Simulation summary

We ran PBEsol+DMFT on Co₅PdGe₃ (Amm2, #38) and found that its coefficient of the T-linear term in the electronic heat capacity is 76.005 mJ/(mol K²).

We ran r2SCAN, quasi-harmonic to first order, at constant pressure, with the electrons' part, if any on Zr₅ReOs₄ (R3̄m, #166) and found that its constant-pressure heat capacity Cp at 300 K computed with the r2SCAN functional is 239 J/(mol K).

When YSc₄Se₅ (Immm, #71) is calculated with r2SCAN, the ΔE_hull is 38 meV atom⁻¹, the atomization energy per atom is 5.12 eV atom⁻¹, the density of states at the Fermi energy is 0.59 per eV per atom, the bare linear specific-heat coefficient γb is 13.8 mJ/(mol K²) and the D_calc is 5.22 g/cm^3.

When Pd₅Cu₅B₂ (F4̄3m, #216) is calculated with r2SCAN, the vibrational entropy S_vib at T = 50 K is 36 J/(mol K), the vibrational entropy S_vib at T = 100 K is 127 J/(mol K), the vibrational entropy S_vib at T = 200 K is 277 J/(mol K), the vibrational entropy S_vib at T = 298 K is 382 J/(mol K), the vibrational entropy S_vib at T = 600 K is 581 J/(mol K) and the vibrational entropy S_vib at T = 1000 K is 731 J/(mol K).

When Mg4Rh5Zn (P4/mmm) is calculated with r2SCAN, the ΔE_hull is 3 meV atom⁻¹, the atomization energy per atom is 4.01 eV atom⁻¹, the density of states at the Fermi energy is 0.47 per eV per atom, the bare linear specific-heat coefficient γb is 11.2 mJ/(mol K²) and the D_calc is 7.78 g/cm^3.

When PtO (P4₂/mmc, #131) is calculated with PBEsol, the third-law entropy at 298.15 K is 44.04 J/(mol K).

When LiMoPO (Pmma) (+2.4% biaxial strain in the (100) plane) is calculated with PBEsol+DMFT, the coefficient of the T-linear term in the electronic heat capacity is 11.616 mJ/(mol K²).

When NbCoRhCu (F4̄3m, #216) is calculated with r2SCAN, the ΔE_hull is 65 meV atom⁻¹, the atomization energy per atom is 5.29 eV atom⁻¹, the density of states at the Fermi energy is 0.35 per eV per atom, the bare linear specific-heat coefficient γb is 3.32 mJ/(mol K²) and the D_calc is 9.77 g/cm^3.